Calculations on tetragonal B2CPrPt2 in I4/mmm with r²SCAN (remark: metallic, and in good metals electrons carry most of the heat) yield a Pugh's ratio B/G of 2.44, a longitudinal acoustic velocity of 5.23 km s⁻¹, a S-wave velocity VS of 2.69 km s⁻¹, a mean sound velocity vm of 3.01 km s⁻¹, a ΘD of 378 K and a minimum lattice contribution to the thermal conductivity of 1.0 W m-1 K-1.
Calculations on orthorhombic Ru2Sc2Zr in Cmmm with r²SCAN yield a Sc 3d PDOS at EF (states/eV/Sc atom) of 0.54, a Zr 4d PDOS at EF (states/eV/Zr atom) of 0.30 and a Ru 4d PDOS at EF (states/eV/Ru atom) of 0.19.
Calculations on monoclinic NpO6Ta in C2/m with r2SCAN shifted to the HSE06 gap yield a calculated absorption onset relative to the band gap of 0.74 eV, a direct optical absorption onset E_onset at 10 μm⁻¹ of 3.38 eV, a direct absorption coefficient at 589 nm of 0.00 per μm and an ideal solar cell efficiency for a 0.5 μm thick absorber with direct absorption only of 2.9 %.
With DD-RSH-CAM, we obtain for the point defect Cl_Se in monoclinic AuCuSe4 in P21/m (Wyckoff 2e, x = 0.65, y = 0.25, z = 0.07) (remark: further charges may be stable) an E(+/0) - E_VBM of 0.38 eV and an E_CBM - E(+/0) of 0.02 eV.
Calculations on TiV3O8 in P1 with r2SCAN+U yield a band-gap shift per unit pressure of -30.0 meV/GPa, a calculated derivative of the band gap with respect to ln V of 5.03 eV, a calculated volume deformation potential of the minimum direct band gap of 3.60 eV, a fractional change in magnetic moment per fractional change in volume of 0.35 and a modulus of hydrostatic compression of 167 GPa.
Calculations on trigonal Ba2H2Se in P-3m1 with MACE-MPA-0 (machine-learned potential) yield a polycrystalline shear modulus in the Voigt-Reuss-Hill approximation of 21.21 GPa, an E_Hill of 52.86 GPa, a C11 of 62.86 GPa, a C12 of 18.47 GPa, a C13 of 22.80 GPa and a C33 of 58.58 GPa.
Calculations on C8H10Br3NO8Pb in P-1 with r2SCAN+rVV10 shifted to the HSE06 gap yield a 589 nm refractive index along an indicatrix axis inclined at 26° to a of 1.72, a refractive index at 589 nm for light polarized at 40° to b of 1.95 and a refractive index at 589 nm at 8° to the c axis of 1.97.
Calculations on K2MgGeSe4 in I-42m with r2SCAN+rVV10 yield an E_form of -1.1 eV per atom.